Computed values

r²SCAN run on triclinic NbSbO4 (space group P-1) finished: volume of the unit cell (24 atoms) = 334.3 Å³, volume per atom = 13.93 Å³
r²SCAN run on orthorhombic ordered CdS0.75Te0.25 (space group Pmn2_1) finished: volume of the unit cell = 441.4 Å³, number of atoms in the cell = 16
r2SCAN+rVV10 run on Ag2F (space group I4/mmm) finished: volume of the unit cell (6 atoms) = 85.56 Å³
r2SCAN+D3(BJ) run on trigonal HfPt2S2Se4 (space group P3m1) finished: volume of the unit cell (Z = 1) = 196.2 Å³, volume per atom = 21.80 Å³
LDA run on orthorhombic Sn3SSe2 (space group Immm) finished: volume of the unit cell = 297.9 Å³, number of formula units Z = 2
PET-MAD-S 1.6 (machine-learned potential) run on CdHg2S2Se (space group Cmc21) finished: volume of the unit cell (Z = 4) = 648.6 Å³
r²SCAN run on trigonal Ti5MoC3N3 (space group P3m1) finished: volume of the unit cell = 118.3 Å³, number of atoms in the cell = 12
GGA-PBE run on SrPd2P2 (space group I4/mmm) finished: volume of the unit cell (Z = 2) = 179.2 Å³
GGA-PBE run on Cs2SnBr2I4 (space group Imm2) finished: volume of the unit cell = 828.6 Å³, number of formula units Z = 2
PET-OMAD-S (machine-learned potential) run on rhombohedral KYTe2 (space group R3m) finished: volume of the unit cell (hexagonal axes, Z = 3) = 413.6 Å³, volume per atom = 34.47 Å³
LDA run on tetragonal CuAg2Al (space group I4/mmm) finished: volume of the unit cell (Z = 2) = 114.9 Å³
GGA-PBEsol run on tetragonal Sc3InAlN5 (space group I4mm) finished: volume of the unit cell = 220.6 Å³, number of formula units Z = 2, volume per atom = 11.03 Å³
LDA run on rhombohedral CsOsF6 (space group R-3m) finished: volume of the unit cell (hexagonal axes, 24 atoms) = 393.0 Å³
LDA run on chalcopyrite ZnGeP2 (space group I-42d) finished: volume of the unit cell = 310.3 Å³, number of formula units Z = 4, volume per atom = 19.39 Å³
GGA-PBEsol run on YTeF (space group Cmcm) finished: volume of the unit cell = 288.1 Å³, number of formula units Z = 4, volume per atom = 24.01 Å³
GGA-PBEsol run on YCO (space group C2/m) finished: volume of the unit cell = 166.1 Å³, number of atoms in the cell = 12, volume per atom = 13.84 Å³